Mn3Pt12In [P4/mmm] | r²SCAN | unit cell volume 244.0 Å³ | number of formula units Z 1 | volume per atom 15.25 Å³
K4Sc14S21 [C2/m] | r²SCAN | unit cell volume 1724 Å³ | number of formula units Z 2
TiTaSiGe [Pmmn] | r²SCAN | unit cell volume 125.5 Å³ | number of formula units Z 2 | volume per atom 15.69 Å³
Li8Mn5O10 [P1] | r2SCAN+U | unit cell volume (Z = 1) 222.4 Å³
V5Ru2Pt3 [P2/m] | r²SCAN | unit cell volume 559.2 Å³ | number of atoms in the cell 40
Hf2WAl2Ga [C2/m] | GGA-PBEsol | unit cell volume 204.2 Å³ | number of formula units Z 2
KAgTcCl6 [P-31c] | r2SCAN+rVV10 | unit cell volume (18 atoms) 493.9 Å³ | volume per atom 27.44 Å³
Ce8TiS17 [C2/m] | r²SCAN | unit cell volume (Z = 2) 1194 Å³